- V7Se12 (#12): r2SCAN+rVV10 elastic constant (C11) 134 GPa, elastic constant (C12) 25.3 GPa, elastic constant (C13) 17.9 GPa, elastic constant (C22) 129 GPa, elastic constant (C23) 18.0 GPa, elastic constant (C33) 68.7 GPa
- SrSnGeO5 (#15), p-type transport: HSE06 + SOC Seebeck coefficient at 900 K (doping 1e+18 per cm³) 786 μV/K, Seebeck coefficient at 900 K (doping 1e+19 per cm³) 588 μV/K, Seebeck coefficient at 900 K (doping 1e+20 per cm³) 389 μV/K, Seebeck coefficient at 900 K (doping 1e+21 per cm³) 188 μV/K
- ZrSeTe (#24), -0.5% uniaxial strain along [010]: r²SCAN theoretical smallest direct gap 1.628 eV
- olivine Mn2GeS4: r²SCAN gap slope with pressure -49.5 meV/GPa, theoretical gap slope with log volume 2.92 eV, theoretical least direct gap slope with log volume 3.09 eV, log moment slope with log volume 0.18, hydrostatic bulk modulus 59.0 GPa
- Er2ZnS4 (#62): r²SCAN vibrational free energy (50 K) 34 meV/atom, vibrational free energy (100 K) 30 meV/atom, vibrational free energy (200 K) 12 meV/atom, vibrational free energy (298 K) -17 meV/atom, vibrational free energy (600 K) -147 meV/atom, vibrational free energy (1000 K) -379 meV/atom
- CaCoGeO4 (#62): r2SCAN+U and HSE06 highest polar longitudinal frequency 813 cm-1
- La4Sc (R-3m), at 0.5 GPa: GGA-PBEsol (remark: without LO-TO splitting) highest zone-center phonon 152 cm-1
- Ca5Pu3N8 (#166): r²SCAN spin polarisation of current 100 %
- W3Ru3Cd (#8): PET-MAD, harmonic, on a structure that the potential relaxed and DFT didn't lowest optical phonon at Γ (negative if imaginary) by a learned potential 3 cm⁻¹, highest phonon at Γ without the LO shift by a learned potential 234 cm⁻¹, lowest phonon among the waves that double the cell (negative if imaginary) by a learned potential -27 cm⁻¹, most imaginary phonon (negative, or 0 if there is none) by a learned potential -27 cm⁻¹, top of the phonon spectrum by a learned potential 253 cm⁻¹
- InSbTe2(11-20) surface (#160), 6.4 Å film: WC surface electron affinity 4.2 eV
- C (Fd-3m), interstitial Cu: HSE zero phonon line (hole capture at charge 0) 3.35 eV, relaxation energy (hole capture at charge 0) 0.42 eV, mean phonon energy (hole capture at charge 0) 81 meV, classical barrier to nonradiative capture (hole capture at charge 0) 5.19 eV, emission peak if radiative (hole capture at charge 0) 2.94 eV, emission width at 300 K (hole capture at charge 0) 0.45 eV
- Nb4FeNi (#124): r²SCAN magnetic moment 0.2 μB/atom
- KIn2NpI6 (#146): r2SCAN+rVV10 formation energy -1.1 eV/atom
- strontium metavanadate (#12): r²SCAN elastic constant (C46) 25.2 GPa
- K2BrCl8 (#2): r2SCAN+rVV10 shifted to the HSE06 gap theoretical onset above band gap 0.02 eV, onset of direct absorption at 10 per μm 0.94 eV, efficiency of an ideal solar cell 0.5 μm thick by direct absorption 27.0 %
- Sc2SnTe4 (#12): HSE06 + SOC undoped conductivity over relaxation time (best conducting, 300 K) 0.012 ×10¹⁸ per Ω m s, undoped conductivity over relaxation time (best conducting, 600 K) 0.44 ×10¹⁸ per Ω m s, undoped conductivity over relaxation time (best conducting, 900 K) 1.8 ×10¹⁸ per Ω m s, undoped conductivity over relaxation time (second, 300 K) 0.0072 ×10¹⁸ per Ω m s, undoped conductivity over relaxation time (second, 600 K) 0.32 ×10¹⁸ per Ω m s, undoped conductivity over relaxation time (second, 900 K) 1.5 ×10¹⁸ per Ω m s
- α-silicon nitride (#159): r²SCAN largest Pockels coefficient 0.14 pm/V, largest n3r 1.09 pm/V, largest n3r over the permittivity along the field 0.14 pm/V
- BaPd(SO4)2 (#12): r²SCAN electron effective mass 2.80 m_e
- Sc4AlGaN2 (#187): GGA-PBEsol elastic constant C33 227.5 GPa, elastic constant C44 75.70 GPa, Poisson's ratio (Hill average) 0.216, longitudinal speed of sound in a polycrystal 7.373 km/s, transverse speed of sound in a polycrystal 4.436 km/s, elastic Debye temperature 584.5 K
- Ba2W2N5 (#12): r²SCAN states at the Fermi level per eV per atom of its element (Ba 5d) 0.033, states at the Fermi level per eV per atom of its element (W 5d) 0.36, states at the Fermi level per eV per atom of its element (N 2p) 0.041
- CaAl2SiO6 (#9), calcium-site lithium: r2SCAN with HSE06 band edges (remark: further charges may be stable) zero phonon line (electron capture at charge 0) 4.64 eV, relaxation energy (electron capture at charge 0) 1.44 eV, mean phonon energy (electron capture at charge 0) 71 meV, lower bound on the Huang Rhys factor (electron capture at charge 0) 20.2, classical barrier to nonradiative capture (electron capture at charge 0) 1.77 eV, emission peak if radiative (electron capture at charge 0) 3.20 eV
- Fe6IrAl (#166): PBEsol+SOC density of states within about 0.2 eV of the Fermi level 0.802 states/eV per atom, largest spin moment on one atom 2.521 μB, largest orbital moment on one atom, in size 0.118 μB
- C26H20MnN10O4S2 (#2): r2SCAN+rVV10 nearest neighbours (Mn–N) 2.11 Å
- MgZrSiO5 (#9): B3LYP theoretical smallest direct gap 6.417 eV